DFT results

According to DFT-r2SCAN, CdAcSbO [P4/nmm] has an average Bader volume of Ac of 24.3 Å³, an average Bader volume of Cd of 21.7 Å³, an average Bader volume of Sb of 37.4 Å³ and an average Bader volume of O of 15.1 Å³.

According to r²SCAN + SOC, holes in SnCu₂BaSeS₃ [P1] (remark: The undoped crystal's own electrons and holes change the coefficient by 10 μV/K or more up to 10¹⁸ per cm³ at 900 K, and the second set's often at heavier doping and lower temperature too. Those values hang on the gap, and on giving electrons and holes the same relaxation time. r2SCAN usually makes a gap too narrow. HSE06 gives these bands a gap of 1.97 eV) has a (PF/τ)_max (300 K) of 14 ×10¹⁰ W/(m K² s), a (PF/τ)_max (600 K) of 29 ×10¹⁰ W/(m K² s) and a (PF/τ)_max (900 K) of 37 ×10¹⁰ W/(m K² s).

At the DFT-r2SCAN level, CdPt₃ [Cmmm] shows an electron occupation of the 5d subshell per platinum atom of 9.1, an occupied Pt 5d band centre relative to EF of -3.11 eV, an electron occupation of the 4d subshell per cadmium atom of 10 and an occupied Cd 4d band centre relative to EF of -9.10 eV.

According to DFT-r2SCAN, Au₅Cu₄Mn [P4/mmm] has a L* value of 84, a CIE 1976 a* coordinate of 2, a CIE b* of 10 and a metric chroma C*ab of 10.

According to PET-MAD-S 1.6 (machine-learned potential), Zn3CdBi2P2N8 [P1] (on the lattice of Zn3CdIn2P2N8) has a lowest q = 0 optical phonon frequency ν_opt (minus sign if imaginary) of 59.95 1/cm.

At the r²SCAN+U+rVV10 level, NiFrI₃ [P6₃/mmc] shows a ΔE_hull of 0.0 meV per atom, a ρ_calc of 5.82 g/cc and an E_form (SOC) of -0.861 eV/atom.

At the DFT-r2SCAN level, Na in an interstitial position (Naᵢ) in amorphous Ta₂O₅ (site average, Fermi energy at the valence-band edge, relative to body-centred cubic sodium) (remark: the same calculation in HSE06 failed its lab check; a learned potential made the glass) shows a defect formation energy E_f in the +1 charge state of -4.77 eV and a defect formation energy E_f in the 0 charge state of -1.06 eV.

According to DFT-r2SCAN, Ru₃La₂ [Fdd2] has a La 5d PDOS at EF (states/eV/La atom) of 0.27, a La 4f PDOS at EF (states/eV/La atom) of 0.033 and a Ru 4d PDOS at EF (states/eV/Ru atom) of 0.45.

At the r²SCAN+rVV10 level, I41md TaP(001) on Fm-3m GeTe(100) shows a minimum interfacial distance of 2.46 Å.

At the r²SCAN+rVV10 with HSE06 band edges level, Ni(001) on SnO2(110) (rutile structure) shows a barrier height ΦBn of -0.02 eV.

According to DFT-r2SCAN, GaPd₂ [C2/m] has a ρ_calc of 10.63 g/cc, an average nearest-neighbor distance of 2.568 Å, a lattice parameter along the a axis of 8.384 Å, a cell parameter along the b axis of 3.882 Å, a c lattice constant of 5.486 Å and a conventional-cell β of 98.81 deg.

According to DFT-r2SCAN, GaNaGe₂O₆ [C2/c] has a modulus of elasticity in shear of 53 GPa and an E-modulus of 135 GPa.